DFT results

At the r²SCAN with spin–orbit coupling level, holes in covellite CuS (P63/mmc, hexagonal) (remark: The undoped crystal's own electrons and holes change the coefficient by 10 μV/K or more up to 10²¹ per cm³ at 300 K, up to 10²¹ at 600 K and up to 10²¹ at 900 K, and the second set's often at heavier doping and lower temperature too. Those values hang on the overlap, and on giving electrons and holes the same relaxation time. r2SCAN can close a real gap. HSE06 gives these bands no gap) shows a maximum S²σ/τ at room temperature of 1.5 ×10¹⁰ W/(m K² s), a maximum S²σ/τ at 600 K of 6.1 ×10¹⁰ W/(m K² s) and a maximum S²σ/τ at 900 K of 14 ×10¹⁰ W/(m K² s).
According to HSE06 with spin–orbit coupling, electrons in the conduction band of Sn2Sb2Te4S (P-3m1, trigonal) has a maximum S²σ/τ at room temperature for abs(S) ≥ 100 μV/K of 1.9 ×10¹⁰ W/(m K² s).
According to HSE06 with spin–orbit coupling, holes in In2Se3 (Cc, monoclinic) has a maximum S²σ/τ at room temperature for abs(S) ≥ 100 μV/K of 6.1 ×10¹⁰ W/(m K² s).
According to r²SCAN with spin–orbit coupling, holes in CdCu2SiTe2S2 (C2, monoclinic) (remark: The undoped crystal's own electrons and holes change the coefficient by 10 μV/K or more up to 10¹⁸ per cm³ at 900 K, and the second set's often at heavier doping and lower temperature too. Those values hang on the gap, and on giving electrons and holes the same relaxation time. r2SCAN usually makes a gap too narrow. HSE06 gives these bands a gap of 1.55 eV) has a maximum S²σ/τ at room temperature for abs(S) ≥ 100 μV/K of 9.8 ×10¹⁰ W/(m K² s).